{"formula": "NaAu5Zn intermetallic", "sg": "No. 119", "xc": "DFT-PBEsol", "conventional cell volume (14 atoms) [Å³]": 254.5}
{"formula": "Pd2GeSi", "sg": "No. 26", "xc": "DFT-PBE", "cell volume [Å³]": 128.0, "number of atoms in the cell": 8, "volume per atom [Å³]": 16.00}
{"formula": "CdGa2O4 (cadmium gallium oxide)", "sg": "No. 9", "xc": "DFT-PBEsol", "unit cell volume [Å³]": 371.6, "number of atoms in the cell": 28}
{"formula": "MoRh2Pt", "sg": "Cmmm", "xc": "SevenNet-0 (machine-learned potential)", "cell volume V [Å³]": 118.9, "number of atoms in the cell": 8, "volume per atom [Å³]": 14.87}
{"formula": "Li3SbO4", "sg": "No. 31", "xc": "PET-OMAD-S (machine-learned potential)", "unit cell volume (Z = 2) [Å³]": 182.6, "volume per atom [Å³]": 11.41}
{"formula": "rock salt NaF", "sg": "No. 225", "xc": "DFT-PBE", "unit cell volume (Z = 4) [Å³]": 104.9}
{"formula": "GaAlAsSb", "sg": "No. 160", "xc": "DFT (LDA)", "unit cell volume (hexagonal axes) [Å³]": 300.1, "number of formula units Z": 3}
{"formula": "C2H8Cl2CuN4", "sg": "No. 15", "xc": "r2SCAN+rVV10", "volume of the conventional unit cell (Z = 8) [Å³]": 1489}
{"formula": "Hf4CN3", "sg": "No. 139", "xc": "DFT-PBEsol", "cell volume V (16 atoms) [Å³]": 185.9}
{"formula": "cubic perovskite SrCrO3", "sg": "No. 221", "xc": "DFT-r2SCAN", "unit cell volume [Å³]": 55.35, "number of atoms in the cell": 5}
{"formula": "Ga8GeSi7O28", "sg": "No. 1", "xc": "DFT-r2SCAN", "unit cell volume [Å³]": 487.1, "number of formula units Z": 1, "volume per atom [Å³]": 11.07}
{"formula": "ScB2N3", "sg": "No. 155", "xc": "r2SCAN+D3(BJ)", "conventional cell volume (hexagonal axes) [Å³]": 407.8, "number of atoms in the cell": 36}
{"formula": "Cd3HgS3Se", "sg": "No. 123", "xc": "vdW-DF2", "cell volume (8 atoms) [Å³]": 189.3, "volume per atom [Å³]": 23.66}
{"formula": "CGe14Si", "sg": "No. 156", "xc": "DFT-r2SCAN", "unit cell volume (16 atoms) [Å³]": 340.8}
{"formula": "RbLiBe2O3 (rubidium lithium beryllium oxide)", "sg": "No. 63", "xc": "r2SCAN+rVV10", "volume of the unit cell [Å³]": 422.8, "number of formula units Z": 4}
{"formula": "MnHgS2 (manganese mercury sulfide)", "sg": "No. 156", "xc": "DFT-r2SCAN", "volume of the unit cell (Z = 3) [Å³]": 289.1, "volume per atom [Å³]": 24.09}
{"formula": "CdScAlO4 (cadmium scandium aluminum oxide)", "sg": "No. 160", "xc": "MACE-MPA-0+D3(BJ) (machine-learned potential)", "cell volume (hexagonal axes, 21 atoms) [Å³]": 259.5, "volume per atom [Å³]": 12.36}
{"formula": "Sr5Ta4O15 (strontium tantalum oxide)", "sg": "No. 165", "xc": "DFT-r2SCAN", "volume of the unit cell [Å³]": 641.3, "number of formula units Z": 2}
{"formula": "Cs2K4Ni2O5 (cesium potassium nickel oxide)", "sg": "No. 136", "xc": "PBE+U", "unit-cell volume (26 atoms) [Å³]": 558.7}
{"formula": "K6Na6BiP3", "sg": "Cm", "xc": "DFT-PBEsol", "cell volume V (32 atoms) [Å³]": 966.5}
{"formula": "Sc10Ga3Sb3 (scandium gallium antimonide)", "sg": "No. 189", "xc": "DFT-r2SCAN", "unit-cell volume (16 atoms) [Å³]": 350.4}
{"formula": "2H-AlN", "xc": "DFT-HSE06", "cell volume V [Å³]": 41.48, "number of atoms in the cell": 4}
{"formula": "RaMg2Se3 (radium magnesium selenide)", "sg": "No. 71", "xc": "DFT-r2SCAN", "volume of the conventional unit cell (Z = 2) [Å³]": 327.6, "volume per atom [Å³]": 27.30}
{"formula": "Y2IrO6", "sg": "P21/c", "xc": "DFT-r2SCAN", "cell volume (Z = 2) [Å³]": 234.5}